Computed values

Co2Sn3Te3 (R-3), (11-20) surface, ending in 2 Sn over 2 Te / r2SCAN meta-GGA / work function φ 4.6 eV
ZrSnTe₄ (zirconium tin telluride) (P2/m, #10), two-dimensional structure, 1 layer / HSE06+D3(BJ) / work function φ 5.5 eV
TiNb₅C₅ (titanium niobium carbide) (C2/m, #12), (001) surface, top layer NbC, then NbC and TiC / r2SCAN meta-GGA / work function φ 3.6 eV
Au2Al (Pnma), (013) surface, ending in AuAl over Au / r2SCAN meta-GGA / work function φ 4.9 eV
tin monocarbide (SnC) (R3̄m, #166), (112̄0) surface, 5.3 Å film / r2SCAN+rVV10 / work function φ 4.0 eV
Nb-Ru compound NbRu (P4/mmm, #123), (001) surface, top layer Ru, then Nb / r2SCAN meta-GGA / work function φ 4.0 eV
Ti₈C₅ (titanium carbide) (R3̄m, #166), (011̄2) surface, top layer Ti₄C₂, then Ti₄C₃ / r2SCAN meta-GGA / work function φ 3.6 eV
Ta-W compound Ta₃W (Cmcm, #63), (110) surface, top layer 2 Ta, then TaW / r2SCAN meta-GGA / work function φ 3.9 eV
CaSc₂S₃ (calcium scandium sulfide) (P3̄m1, #164), (0001) surface, top layer a half-occupied layer of Ca, then S / r2SCAN meta-GGA / work function φ 3.1 eV
tantalum carbosulfide (Ta₂CS₂), Ta-site vanadium in a sheet, 1 in 14 / r2SCAN meta-GGA (remark: doubtful) / work function φ 5.6 eV
Ni₂AlP (nickel aluminum phosphide) (P2₁/c, #14), (010) surface, 8.2 Å film / HSE06 hybrid DFT / work function φ 4.7 eV
Lu₂Ni₃B₆ (lutetium nickel boride) (Cmmm, #65), (221) surface, top layer 2 B, then B / r2SCAN meta-GGA / work function φ 4.3 eV